Calculated properties

compound & space group & system & method & result \\
\hline
Sc₂GaN₃ & I4/mmm, #139 & [001] axis strained uniaxially by -1.5% & DFT (PBE) & hole eff. mass (directional harmonic avg.) 0.354 mₑ \\
TiFeSb & F-43m & - & DFT (PBE) & heat of formation -0.4 eV atom⁻¹ \\
ordered IrGe₀.₅Si₀.₅ & Pmc2₁, #26 & - & r2SCAN meta-GGA & magnetic moment per atom 0.0 Bohr magnetons per atom \\
La₂Mn₂Si₂C & C2/m, #12 & transition: Néel & PBE force theorem, mean field & Néel point from molecular-field theory with force-theorem exchange constants 638 K \\